Calculated properties

We ran DFT-r2SCAN on HoErO2S [No. 156] and found that its mean atomic volume is 15.9 Å3/atom.